1. MgAg4Au2 (space group P1): r²SCAN formation energy relative to the convex hull 45 meV atom⁻¹, crystal binding energy relative to isolated atoms 3.03 eV atom⁻¹, Fermi-level density of states 0.27 per eV per atom, bare Sommerfeld coefficient 4.48 mJ/(mol K²), density 11.61 g/cm^3, formation enthalpy with spin-orbit coupling -0.165 eV atom⁻¹
2. La6Sn2BiSe3 (space group C2/m): r²SCAN+rVV10 formation energy relative to the convex hull 27 meV atom⁻¹, crystal binding energy relative to isolated atoms 5.23 eV atom⁻¹, Fermi-level density of states 0.26 per eV per atom, bare Sommerfeld coefficient 7.3 mJ/(mol K²), density 6.54 g/cm^3, formation enthalpy with spin-orbit coupling -1.653 eV atom⁻¹
3. VIrPtZn (space group P4mm): r²SCAN formation energy relative to the convex hull 47 meV atom⁻¹, crystal binding energy relative to isolated atoms 5.31 eV atom⁻¹, Fermi-level density of states 0.37 per eV per atom, bare Sommerfeld coefficient 3.48 mJ/(mol K²), density 14.92 g/cm^3, formation enthalpy with spin-orbit coupling -0.557 eV atom⁻¹
4. Al3Si (space group Pm-3m): r²SCAN formation energy relative to the convex hull 155 meV atom⁻¹, crystal binding energy relative to isolated atoms 3.71 eV atom⁻¹, Fermi-level density of states 0.36 per eV per atom, bare Sommerfeld coefficient 3.44 mJ/(mol K²), density 2.95 g/cm^3
5. Mn4Ni4Pt5 (space group I4/m): r²SCAN formation energy relative to the convex hull 107 meV atom⁻¹, crystal binding energy relative to isolated atoms 5.00 eV atom⁻¹, Fermi-level density of states 0.77 per eV per atom, bare Sommerfeld coefficient 23.5 mJ/(mol K²), density 13.44 g/cm^3, formation enthalpy with spin-orbit coupling -0.375 eV atom⁻¹
6. Au6Sn2Sb (space group C2/m): r²SCAN formation energy relative to the convex hull 71 meV atom⁻¹, crystal binding energy relative to isolated atoms 3.29 eV atom⁻¹, Fermi-level density of states 0.33 per eV per atom, bare Sommerfeld coefficient 6.93 mJ/(mol K²), density 13.8 g/cm^3, formation enthalpy with spin-orbit coupling 0.013 eV atom⁻¹
7. CaCuZn3 (space group Cmcm): r²SCAN formation energy relative to the convex hull 56 meV atom⁻¹, crystal binding energy relative to isolated atoms 2.28 eV atom⁻¹, Fermi-level density of states 0.45 per eV per atom, bare Sommerfeld coefficient 5.30 mJ/(mol K²), density 5.56 g/cm^3
8. CaRhPd (space group Imma): r²SCAN formation energy relative to the convex hull 20 meV atom⁻¹, crystal binding energy relative to isolated atoms 4.44 eV atom⁻¹, Fermi-level density of states 0.58 per eV per atom, bare Sommerfeld coefficient 4.14 mJ/(mol K²), density 7.62 g/cm^3
9. Ti2Ta3B6 (space group Cmmm): r²SCAN formation energy relative to the convex hull 26 meV atom⁻¹, crystal binding energy relative to isolated atoms 7.34 eV atom⁻¹, Fermi-level density of states 0.18 per eV per atom, bare Sommerfeld coefficient 4.6 mJ/(mol K²), density 10.27 g/cm^3, formation enthalpy with spin-orbit coupling -0.937 eV atom⁻¹
10. CaCo2B2 (space group Fddd): r²SCAN formation energy relative to the convex hull 33 meV atom⁻¹, crystal binding energy relative to isolated atoms 5.10 eV atom⁻¹, Fermi-level density of states 0.20 per eV per atom, bare Sommerfeld coefficient 2.40 mJ/(mol K²), density 5.00 g/cm^3
11. Ti3Cu2Au2 (space group I4/mmm): r²SCAN formation energy relative to the convex hull 0.0 meV atom⁻¹, crystal binding energy relative to isolated atoms 4.44 eV atom⁻¹, Fermi-level density of states 0.36 per eV per atom, bare Sommerfeld coefficient 5.95 mJ/(mol K²), density 10.34 g/cm^3, formation enthalpy with spin-orbit coupling -0.364 eV atom⁻¹
12. MgZr3Mn2 (space group P4/mmm): r²SCAN formation energy relative to the convex hull 86 meV atom⁻¹, crystal binding energy relative to isolated atoms 4.21 eV atom⁻¹, Fermi-level density of states 0.72 per eV per atom, bare Sommerfeld coefficient 10.14 mJ/(mol K²), density 5.54 g/cm^3
13. Rb3Ag2CoCl9 (space group P-3m1): r²SCAN+U+rVV10 formation energy relative to the convex hull 22 meV atom⁻¹, Fermi-level density of states 0.26 per eV per atom, bare Sommerfeld coefficient 9.0 mJ/(mol K²), density 3.76 g/cm^3
14. DyMn6Sn6 (space group P6/mmm): r²SCAN formation energy relative to the convex hull 4 meV atom⁻¹, Fermi-level density of states 0.53 per eV per atom, bare Sommerfeld coefficient 16.1 mJ/(mol K²), density 7.97 g/cm^3, total magnetization excluding 4f moments 0.00 μB per formula unit, formation enthalpy with spin-orbit coupling -0.189 eV atom⁻¹
15. La2Pt6Sn (space group C2/m): r²SCAN formation energy relative to the convex hull 34 meV atom⁻¹, crystal binding energy relative to isolated atoms 5.98 eV atom⁻¹, Fermi-level density of states 0.41 per eV per atom, bare Sommerfeld coefficient 8.64 mJ/(mol K²), density 14.4 g/cm^3, formation enthalpy with spin-orbit coupling -0.920 eV atom⁻¹
16. Ca2Au2Al3 (space group C2/m): r²SCAN formation energy relative to the convex hull 67 meV atom⁻¹, crystal binding energy relative to isolated atoms 3.72 eV atom⁻¹, Fermi-level density of states 0.48 per eV per atom, bare Sommerfeld coefficient 7.84 mJ/(mol K²), density 6.29 g/cm^3, formation enthalpy with spin-orbit coupling -0.633 eV atom⁻¹